First-principles data

Crystal  Symmetry  Method  Result
Nb2Co3Al  P63/mmc  r2SCAN  unit cell volume (Z = 2) 156.2 Å³
Y6SiTe3Se2  C2/m  r2SCAN+rVV10  unit cell volume 637.9 Å³; number of atoms in the cell 24; volume per atom 26.58 Å³
Li7Cr5O12  C2/m  PBE+U  unit cell volume (48 atoms) 432.0 Å³
Pb2RuSnO6  I4/m  MACE-MPA-0 (machine-learned potential)  unit-cell volume (20 atoms) 266.9 Å³
cadmium(II) chloride (CdCl2)  R-3m  PET-OMat-S+D3(BJ) (machine-learned potential)  volume of the conventional unit cell (hexagonal axes) 226.8 Å³; number of formula units Z 3
WVSTe3  P3m1  rev-vdW-DF2  volume of the conventional unit cell 279.0 Å³; number of atoms in the cell 12
tetragonal rutile stannic oxide  -  r2SCAN  unit cell volume 72.52 Å³; number of atoms in the cell 6
BaHfAg4  Pmma  r2SCAN  cell volume (Z = 12) 1772 Å³; volume per atom 24.61 Å³
Al5N3PBi  R3m  r2SCAN  cell volume V (hexagonal axes, Z = 3) 466.9 Å³
NiAs-type PtSn  P63/mmc  optB86b-vdW  volume of the conventional unit cell 81.80 Å³; number of formula units Z 2
La2Se2HF  P-6m2  LDA  cell volume 115.6 Å³; number of atoms in the cell 6; volume per atom 19.27 Å³
Ru2NiAl3  Cmmm  LDA  unit cell volume 150.0 Å³; number of formula units Z 2; volume per atom 12.50 Å³